DFT results

compound	symmetry	case	functional	result
ScWSi	Pnma, no. 62	-	r2SCAN	energy of formation -0.6 eV/atom
MnSc2SnO6	R3, no. 146	-	r2SCAN+U	highest phonon frequency 677 cm-1; highest longitudinal phonon frequency at gamma 677 cm-1; mean phonon frequency 351 cm-1; Debye temperature of the mean phonon frequency 674 K; widest phonon gap 15 cm-1; zero point energy 65.3 meV/atom
SrMg3Ag9	C2/m, no. 12	-	r2SCAN	resistivity times mean free path along worst axis 14.4 ×10⁻¹⁶ Ω m²
Sr4CuAu	P4/mmm, no. 123	-	HISS	density of states within about 0.2 eV of the Fermi level 0.866 states/eV per atom
Mn2CoSn	F-43m, no. 216	-	MACE-MPA-0 (machine-learned potential)	lowest optical phonon at the zone centre (negative if imaginary) 151.2 cm⁻¹
Pt5Ga3 contact to SiGe(100)	-	-	r2SCAN	interface energy -0.01 J/m²
Ca2TiPd3Sb4	P-4m2, no. 115	Mössbauer hyperfine parameters of 121Sb	r2SCAN	mean isomer shift against InSb 0.48 mm/s
Hf3Rh4Ag	R-3m	-	r2SCAN	permittivity at 633 nm (ε1) 2.7; permittivity at 633 nm (ε2) 14